HfZrAg (space group I4mm, tetragonal) by MACE-MPA-0 (machine-learned potential) → shear modulus (Hill average) 40.68 GPa, Young's modulus (Hill average) 108.2 GPa, elastic constant C11 174.6 GPa, elastic constant C12 55.54 GPa, elastic constant C13 95.02 GPa, elastic constant C33 115.6 GPa
CrB-type manganese monoboride, -0.8% biaxial strain in the (010) plane by PBEsol+DMFT → theoretical band gap 0.0 eV [measured: unstrained MnB (Pnma): band gap = 0 eV (a metal, no gap)]
I-42d AgGaSe2(110) on I-42d AgAlSe2(110), fit 3 by r²SCAN+rVV10 (remark: this method missed its lab check) → valence offset (film less substrate) 0.26 eV, conduction offset (film less substrate) -0.69 eV
NaAg₃ZrSe₄ (space group P-43m, cubic), neutral selenium-on-silver antisite (SeAg), 36-atom cell by HSE06 → theoretical widest gap near the Fermi level 1.537 eV, theoretical gap between filled and empty levels 0.594 eV, net spin moment of the cell 1 μB, largest spin moment on one atom 0.272 μB
Y5NiRu4 (space group P4/mmm) by r2SCAN → interband ε2 (3 eV) 10, interband ε2 (5 eV) 9.7
Ca3Co2Si4O14 (space group Cm) by r²SCAN+U → shear modulus 28.7 GPa, Young's modulus 76.8 GPa, Poisson ratio 0.34, density 3.09 g/cm³, hydrostatic bulk modulus 75.5 GPa, universal anisotropy index 2.3
V₄AlC₃ MAX phase (space group P6₃/mmc, hexagonal) by r2SCAN → interband ε2 (3 eV) 17, interband ε2 (5 eV) 14
lanthanum oxyselenide (space group P-3m1, trigonal) by HSE06 → theoretical least direct gap 3.65 eV, theoretical band gap with spin-orbit coupling 3.26 eV
aluminium antimonate (space group I4₁md, tetragonal) by r2SCAN → theoretical band gap 2.4 eV
KLi₂Sb(0 1 0) surface (space group Pmmn, orthorhombic), 14.0 Å film by HSE06 → surface energy 0.4 J/m2
Ca₃La₂PuN₆ (space group C2/m, monoclinic) by HSE06 → theoretical band gap 1.7 eV
CsVSe3 (space group C2221) by r²SCAN+rVV10 → colour CIELAB (L*) 64, colour CIELAB (a*) 3, colour CIELAB (b*) 11, colour CIELAB (C*) 12